Simulation summary

## Hg2CuTi-type Ti2CoGa
r2SCAN results
mass density: 6.59 g/cm^3
energy above the lowest-energy combination of other phases: 206 meV atom⁻¹
E_coh: 4.51 eV atom⁻¹
DOS at E_F: 0.58 per eV per atom

## tetragonal Li2MgF4 [I4/mmm, #139]
r2SCAN results
mass density: 2.82 g/cm^3
E_coh: 4.61 eV atom⁻¹

## Ag2TcI6 [R-3]
r²SCAN+rVV10 results
mass density: 6.01 g/cm^3
energy above the lowest-energy combination of other phases: -4 meV atom⁻¹
E_coh: 2.65 eV atom⁻¹

## B2 LaMg
r2SCAN results
mass density: 4.30 g/cm^3
energy above the lowest-energy combination of other phases: -8 meV atom⁻¹
E_coh: 2.95 eV atom⁻¹

## tetragonal CaMgGe [P4/nmm, #129]
r2SCAN results
mass density: 3.22 g/cm^3
energy above the lowest-energy combination of other phases: 23 meV atom⁻¹
E_coh: 3.20 eV atom⁻¹

## B1 SrO
r2SCAN results
mass density: 5.01 g/cm^3
energy above the lowest-energy combination of other phases: -830 meV atom⁻¹
E_coh: 5.29 eV atom⁻¹
measured: density 4.99 g/cm³ (rock salt, 300 K, X-ray density), cohesive energy 240 kcal/mol

## monoclinic NaBeSbF6 [P2_1, #4]
r2SCAN results
mass density: 3.38 g/cm^3
energy above the lowest-energy combination of other phases: 45 meV atom⁻¹
E_coh: 4.33 eV atom⁻¹

## double perovskite Sr2GdSbO6
r2SCAN results
mass density: 6.37 g/cm^3
energy above the lowest-energy combination of other phases: -56 meV atom⁻¹
E_coh: 5.61 eV atom⁻¹
measured: Sr2GdSbO6 (tetragonal): density 6.42 g/cm³

## BaLa2U2O10 [R-3m]
r2SCAN results
mass density: 7.95 g/cm^3
energy above the lowest-energy combination of other phases: 30 meV atom⁻¹
E_coh: 6.83 eV atom⁻¹

## zinc blende CdS, non-spin-polarized
r²SCAN+rVV10 results
mass density: 4.79 g/cm^3
E_coh: 2.99 eV atom⁻¹
measured: CdS (P63mc): cohesive energy 2.84 eV per atom (heats of formation); CdS (cubic, F-43m): density 4.82 g/cm³

## B2 RhAl [Pm-3m, #221]
r2SCAN results
mass density: 8.17 g/cm^3
E_coh: 5.68 eV atom⁻¹
DOS at E_F: 0.22 per eV per atom
measured: density 8.1 g/cm³ (X-ray)

## ZrVCo4Ga2 [P4/mmm]
r2SCAN results
mass density: 8.35 g/cm^3
energy above the lowest-energy combination of other phases: 6 meV atom⁻¹
E_coh: 4.74 eV atom⁻¹
DOS at E_F: 0.23 per eV per atom

## hexagonal CaSe [P6_3/mmc, #194]
r2SCAN results
mass density: 3.73 g/cm^3
energy above the lowest-energy combination of other phases: 77 meV atom⁻¹
E_coh: 4.55 eV atom⁻¹
measured: CaSe (Fm-3m): cohesive energy 185 kcal/mol; CaSe (cubic, Fm-3m): density 3.8 g/cm³ (298 K)

## CaCo5 [P6/mmm]
r2SCAN results
mass density: 6.62 g/cm^3
E_coh: 4.19 eV atom⁻¹
DOS at E_F: 0.88 per eV per atom

## cubic ThRh2Pb [Fm-3m, #225]
PBEsol results
mass density: 13.37 g/cm^3
DOS at E_F: 0.80 per eV per atom

## tetragonal CoPd2Be3 [P4/mmm, #123]
r2SCAN results
mass density: 8.08 g/cm^3
E_coh: 4.50 eV atom⁻¹
DOS at E_F: 0.247 per eV per atom

## C15 PuMn2 [Fd-3m]
PBE results
mass density: 12.63 g/cm^3
energy above the lowest-energy combination of other phases: 100 meV atom⁻¹
E_coh: 3.63 eV atom⁻¹
DOS at E_F: 2.74 per eV per atom
measured: density 11.95 g/cm³ (Cu2Mg type, X-ray)

## rhombohedral RuO3 [R-3c, #167]
r2SCAN results
mass density: 5.65 g/cm^3
energy above the lowest-energy combination of other phases: 134 meV atom⁻¹
E_coh: 4.48 eV atom⁻¹
DOS at E_F: 0.44 per eV per atom

## LiMo2S4 [I4122]
r2SCAN results
mass density: 4.13 g/cm^3
energy above the lowest-energy combination of other phases: 239 meV atom⁻¹
E_coh: 4.36 eV atom⁻¹
DOS at E_F: 0.37 per eV per atom

## SnBrCl [Amm2]
optB86b-vdW results
mass density: 4.63 g/cm^3
energy above the lowest-energy combination of other phases: 33 meV atom⁻¹

## monoclinic HBO2 [Cc, #9]
r²SCAN+D4 results
mass density: 2.63 g/cm^3
energy above the lowest-energy combination of other phases: 39 meV atom⁻¹
measured: HBO2 (cubic, P-43n): density 2.486 g/cm³ (298 K)

## orthorhombic Sr2FeO2(BO3) [Ima2, #46]
r²SCAN+U results
mass density: 4.93 g/cm^3
energy above the lowest-energy combination of other phases: 42 meV atom⁻¹

## orthorhombic Cs2PdI2Cl2 [Cmce, #64]
r²SCAN+rVV10 results
mass density: 4.47 g/cm^3
E_coh: 3.09 eV atom⁻¹

## NaLaNiRuO6 [R3]
r²SCAN+U results
mass density: 6.01 g/cm^3
DOS at E_F: 0.47 per eV per atom

## tetragonal CsInS2 [I-4, #82]
PBE results
mass density: 3.93 g/cm^3
energy above the lowest-energy combination of other phases: 63 meV atom⁻¹
E_coh: 3.21 eV atom⁻¹

## monoclinic FeCrO2(OH)2 [P2_1/c, #14]
r²SCAN+rVV10 results
mass density: 4.61 g/cm^3
energy above the lowest-energy combination of other phases: 20 meV atom⁻¹
E_coh: 4.81 eV atom⁻¹

## monoclinic NaMnO2 [P2_1/c, #14]
PBE results
mass density: 4.18 g/cm^3
energy above the lowest-energy combination of other phases: 50 meV atom⁻¹
E_coh: 4.48 eV atom⁻¹
measured: NaMnO2 (β, Pmmn): density 4.2 g/cm³

## orthorhombic Rb2AgVS4 [Fddd, #70]
r²SCAN+rVV10 results
mass density: 3.46 g/cm^3
energy above the lowest-energy combination of other phases: -29 meV atom⁻¹
E_coh: 3.88 eV atom⁻¹

## tetragonal MgTi4MnBi2 [I4/mcm, #140]
r2SCAN results
mass density: 7.42 g/cm^3
energy above the lowest-energy combination of other phases: 143 meV atom⁻¹
E_coh: 3.65 eV atom⁻¹
DOS at E_F: 0.96 per eV per atom

## CaNiSi3 [P4mm]
r2SCAN results
mass density: 3.76 g/cm^3
energy above the lowest-energy combination of other phases: 191 meV atom⁻¹
E_coh: 4.46 eV atom⁻¹
DOS at E_F: 0.41 per eV per atom

## tetragonal LiZnMn2Te4 [I-4, #82]
PBE results
mass density: 4.74 g/cm^3
energy above the lowest-energy combination of other phases: 90 meV atom⁻¹
E_coh: 2.84 eV atom⁻¹
DOS at E_F: 0.41 per eV per atom

## tetragonal Ce3Sc2Zr2Cu3 [P4/mmm, #123]
PBE results
mass density: 7.09 g/cm^3
energy above the lowest-energy combination of other phases: 27 meV atom⁻¹
E_coh: 4.56 eV atom⁻¹
DOS at E_F: 1.12 per eV per atom